Simulation summary

monoclinic ZrTaGe2Si2 (C2, #5) by DFT (PBE) => unit cell volume (Z = 2) 197.6 Å³, volume per atom 16.46 Å³
SrPdSb (P63/mmc) by optB88-vdW => volume of the conventional unit cell 164.8 Å³, number of formula units Z 2
tetragonal barium gallium telluride (BaGa2Te4) (I422, #97) by r²SCAN+rVV10 => cell volume 486.5 Å³, number of formula units Z 2, volume per atom 34.75 Å³
orthorhombic scandium aluminum nitride (Sc3AlN4) (Pmmm, #47) by DFT (LDA) => volume of the unit cell 82.06 Å³, number of formula units Z 1
orthorhombic yttrium zirconium phosphide (YZrP) (Pnma, #62) by DFT (r2SCAN) => unit cell volume (12 atoms) 255.5 Å³, volume per atom 21.29 Å³
cubic SrF2 (Fm-3m, #225) by r²SCAN+D3 => unit-cell volume 192.4 Å³, number of formula units Z 4
rhombohedral Gd2SiO (R-3m, #166) by DFT (r2SCAN) => unit cell volume (hexagonal axes, 12 atoms) 234.0 Å³
AgCdScBr6 (P-31c) by r²SCAN+rVV10 => unit cell volume (18 atoms) 504.5 Å³
Gd2SiO4Te (Pbcm) by DFT (r2SCAN) => cell volume 486.7 Å³, number of formula units Z 4, volume per atom 15.21 Å³
cubic rubidium potassium zinc selenide (RbKZnSe) (F-43m, #216) by MS-B86bl => cell volume (16 atoms) 566.7 Å³
trigonal tantalum tin sulfide (TaSnS4) (P-3m1, #164) by PBE+D3(BJ) => cell volume V (Z = 2) 244.2 Å³
tetragonal intermetallic Sc6IrRh3Sn2 (I4mm, #107) by DFT (PBEsol) => unit cell volume 436.3 Å³, number of formula units Z 2